According to r²SCAN with independent particles and HSE06's gap, at long wavelengths, Ba$_2$O(SeO$_4$) (C2/m) (gap: HSE06, wavelength: 589, thickness: 500) has a long-wave refractive index by independent particles of 1.747 and a long-wave birefringence by independent particles of 0.035.
At the r2SCAN meta-GGA level, VWN (P4/nmm) shows a field gradient Vzz (V) of -2.22 ×10²¹ V/m², a field gradient's asymmetry (V) of 0.00, a quadrupole coupling size (V) of 2.79 MHz, a highest NQR line (V) of 0.597 MHz, a field gradient Vzz (N) of -0.17 ×10²¹ V/m² and a field gradient's asymmetry (N) of 0.00.
At the HSE12s level, VMoC$_2$ (R3m) shows a volume of 9.4 Å³ per atom.
At the r2SCAN meta-GGA level, SrPdO(PO$_4$) (C2/c) shows an absorption of a small sphere in water (400 to 700 nm) of 10 μm²/μm³ and an absorption of a small sphere in water (700 to 1350 nm) of 9.9 μm²/μm³.
According to r²SCAN+rVV10 and r²SCAN, HfTe$_5$ (Cm) has a largest shear thickness coupling k2 of 11.6 %, a largest clamped film e31f of 1.96 C/m² and a largest harvesting figure of 3.9 GPa.
At the AM05 level, RuRh$_3$Ga$_4$ (P4/mmm) shows a density of states within about 0.2 eV of the Fermi level of 0.265 states/eV per atom.
At the r2SCAN meta-GGA level, the (010) surface of BeGeAsP (Cc) (ending in BeP over GeAs) shows an outer atoms move out from slab middle (Be) of -0.47 Å and an outer atoms move out from slab middle (P) of 0.03 Å.
According to r2SCAN meta-GGA, MgPd$_2$In$_6$ (C2/m) has a states at the Fermi level of 0.39 per eV per atom.
According to DFT-LDA, PdCuSn6 (R-3) (on the lattice of PdAuSn6) (remark: doubtful) has a density of states within about 0.2 eV of the Fermi level of 0.456 states/eV per atom.
According to r²SCAN+rVV10, Y$_6$Te$_3$Se$_2$S (C2/m) has a colour CIELAB (L*) of 70, a colour CIELAB (a*) of 4, a colour CIELAB (b*) of 26 and a colour CIELAB (C*) of 27.
At the r2SCAN meta-GGA level, HfPd$_2$Cu (Pmmn) shows a mean interband ε2 from 800 to 2500 nm of 20.
At the HSE06 hybrid DFT level, Cs$_3$KW$_2$S$_8$ (P$\bar{3}$m1) shows a calculated band gap of 3.02 eV.
According to GGA-PBEsol, NbGe (Immm) has a density of states within about 0.2 eV of the Fermi level of 0.313 states/eV per atom, a mean Fermi velocity of 3.146 10⁵ m/s, a shear modulus (Hill average) of 70.29 GPa, a Young's modulus (Hill average) of 183.6 GPa, a Poisson's ratio (Hill average) of 0.306 and a longitudinal speed of sound in a polycrystal of 5.611 km/s.
According to r2SCAN meta-GGA, Cu7Ag2 (I4/mmm) has an elastic constant (C11) of 179 GPa, an elastic constant (C12) of 105 GPa, an elastic constant (C13) of 140 GPa, an elastic constant (C33) of 143 GPa, an elastic constant (C44) of 75.0 GPa and an elastic constant (C66) of 56.9 GPa.
According to r²SCAN+U, Cu2AlCrO4 (P-3m1) (at 600 K) has a lattice thermal conductivity (a) of 20 W/(m K), a lattice thermal conductivity (b) of 20 W/(m K) and a lattice thermal conductivity (c) of 26 W/(m K).
According to optB88-vdW, CsCl-type GdRh has a magnetic moment of 3.50 μB per atom. In experiments on GdRh (phase not stated), the saturation moment per atom is 3.3 μB (4.2 K).
According to HSE06 + SOC, free holes in Sc$_2$Rh$_5$SiB$_2$ (P4/mbm) has a Seebeck coefficient at 600 K (doping 1e+18 per cm³) of -18 μV/K, a Seebeck coefficient at 600 K (doping 1e+19 per cm³) of -18 μV/K, a Seebeck coefficient at 600 K (doping 1e+20 per cm³) of -19 μV/K and a Seebeck coefficient at 600 K (doping 1e+21 per cm³) of -25 μV/K.
According to r²SCAN shifted to the HSE06 gap, LiBaGaAs$_2$ (C2/m) has a refractive index at long wavelengths of 3.26, an electronic permittivity of 10.6, a refractive index at 589 nm of 3.62, a birefringence at long wavelengths of 0.234, a birefringence at 589 nm of 0.281 and an onset of direct absorption at 1 per μm of 1.00 eV.
At the r2SCAN meta-GGA level, BaAg$_2$Ge$_2$ (I4/mmm) shows an electrons per atom (filled shells, Ge 4p) of 3.4 and a band centre from the Fermi level (filled shells, Ge 4p) of -2.41 eV.
According to r²SCAN + SOC, TaFeNiRh (Pmmm) has an orbital moments (spins along a, Ta) of -0.027 μB and an orbital moments (spins along b, Ta) of -0.029 μB.
At the r2SCAN meta-GGA level, HfTiRh2Bi2 (Pm) shows an elastic constant (C46) of -0.3 GPa.
At the HSE06 hybrid DFT level, a neutral In vacancy (site 2 of 2) in KYIn$_2$Cl$_6$ (R3) (30-atom cell) shows a calculated widest gap near the Fermi level of 2.441 eV, a calculated gap between filled and empty levels of 1.288 eV, a net spin moment of the cell of 1 μB and a largest spin moment on one atom of 0.453 μB.
According to HSE06 hybrid DFT, the complex formed by S incorporated on the O sublattice and a H interstitial in α-quartz SiO$_2$ (P3$_2$21) (remark: the host may rearrange around S_O–H_i(+2); S_O(+2) may not be converged; the host may rearrange around S_O(+2)) has a binding energy (positive if they attract) (Fermi level at the valence band's top) of -1.07 eV.
At the HSE06 hybrid DFT level, InAl$_2$N$_3$ (I$\bar{4}$m2) shows a calculated band gap of 2.97 eV.